First-principles data

hexagonal Al₂MnTi₆ (space group P-62m) was studied in r2SCAN meta-GGA, where its formation enthalpy equals -0.21 eV atom⁻¹. Within r2SCAN meta-GGA, monoclinic IrBa₂O₄ (space group P2₁/c) is found to have a formation enthalpy of -2.07 eV atom⁻¹. cubic AuNi₄La (space group F-43m) was studied in r2SCAN meta-GGA, where its formation enthalpy equals -0.22 eV atom⁻¹. Within r2SCAN meta-GGA, a random substitutional alloy of TaₓHo₁₋ₓB₂ (x = 0.5) (space group P6/mmm) is found to have a formation enthalpy of -0.77 eV atom⁻¹. rhombohedral PbLiNaGeBr₃Cl₃ (space group R3) (2 + 2 superlattice) was studied in r2SCAN meta-GGA, where its formation enthalpy equals -1.39 eV atom⁻¹. Within vdW-DF, cubic HgRb₂Se (space group Fm-3m) is found to have a formation enthalpy of -1.08 eV atom⁻¹. Within HSE06 hybrid DFT, D1a Ni₄W is found to have a formation enthalpy of 0.06 eV atom⁻¹. monoclinic IrLi₂Na₂O₄ (space group C2/m) was studied in optB88-vdW (remark: doubtful: it includes the strain energy of another functional's geometry), where its formation enthalpy equals -1.69 eV atom⁻¹. cubic ordered Hf₀.₇₅Zr₀.₂₅C (space group Pm-3m) was studied in MS-PBEl, where its formation enthalpy equals -0.98 eV atom⁻¹. Within vdW-DF3-opt2, spinel V₂FeO₄ is found to have a formation enthalpy of -2.09 eV atom⁻¹. Within r2SCAN meta-GGA, orthorhombic SnGa₁₄In (space group Amm2) is found to have a formation enthalpy of 0.10 eV atom⁻¹. Measurements on Cr2Nb (Fd-3m) find a formation enthalpy of -5 kcal/mol, or -0.0723 eV/atom (298 K). C15 Cr₂Nb was studied in r2SCAN meta-GGA, where its formation enthalpy equals 0.15 eV atom⁻¹. orthorhombic In₂CuNi₂Pd (space group Cmmm) was studied in DFT (PBEsol), where its formation enthalpy equals -0.01 eV atom⁻¹. In experiments on BaF2 (fluorite type, Fm-3m), the formation enthalpy is -287 kcal/mol, or -4.149 eV/atom (298 K). cubic BaF2 (space group Fm-3m) (no spin) was studied in r2SCAN meta-GGA, where its formation enthalpy equals -4.19 eV atom⁻¹. Within r2SCAN+rVV10, cubic HgCsCl₃ (space group Pm-3m) is found to have a formation enthalpy of -1.50 eV atom⁻¹. Ba2Zn2PSbF2 (space group P4mm) was studied in r2SCAN meta-GGA, where its formation enthalpy equals -2.04 eV atom⁻¹. Within r2SCAN meta-GGA, hexagonal V₄MnS₈ (space group P6₃/mmc) is found to have a formation enthalpy of -1.11 eV atom⁻¹. Within PET-OMat-S (machine-learned potential), tetragonal TaLiNa₂S₄ (space group P-42m) is found to have a formation enthalpy of -1.16 eV atom⁻¹. Within r2SCAN+rVV10, monoclinic C₈H₁₂HgN₂S₂ (space group C2/c) is found to have a formation enthalpy of -0.09 eV atom⁻¹. Within r2SCAN meta-GGA, rhombohedral InNi₁₆Ca₂ (space group R3m) is found to have a formation enthalpy of -0.05 eV atom⁻¹. Cd3Zn2STe4 (space group R3m) was studied in DFT (PBEsol), where its formation enthalpy equals -0.42 eV atom⁻¹. InAlTe3 (space group C2/m) was studied in rVV10, where its formation enthalpy equals -0.27 eV atom⁻¹. Within r2SCAN meta-GGA, ZrTa5Ru6 (space group P2/m) is found to have a formation enthalpy of -0.42 eV atom⁻¹. ScCuZn4 (space group Pmma) was studied in r2SCAN meta-GGA, where its formation enthalpy equals -0.23 eV atom⁻¹. orthorhombic TaScB₃ (space group Cmcm) was studied in r2SCAN meta-GGA, where its formation enthalpy equals -0.89 eV atom⁻¹. Within DFT (PBEsol), tetragonal BiLu₄SbS₄ (space group P4/mmm) is found to have a formation enthalpy of -1.22 eV atom⁻¹. cubic RhRuScY (space group F-43m) was studied in r2SCAN meta-GGA, where its formation enthalpy equals -0.69 eV atom⁻¹. tetragonal ordered Sr₀.₈Ca₀.₂F₂ (space group I4/m) was studied in r2SCAN meta-GGA, where its formation enthalpy equals -4.23 eV atom⁻¹. Within BEEF-vdW, monoclinic MoAg₂I₄O₁₄ (space group C2/c) is found to have a formation enthalpy of -0.59 eV atom⁻¹. Ir4InSe8 (space group F-43m) was studied in r2SCAN meta-GGA, where its formation enthalpy equals -0.41 eV atom⁻¹. rhombohedral NbNaKSbO₆ (space group R3) was studied in r2SCAN meta-GGA, where its formation enthalpy equals -2.24 eV atom⁻¹. Within DFT (PBEsol), tetragonal Al₄FeMn (space group P4/mmm) is found to have a formation enthalpy of -0.31 eV atom⁻¹.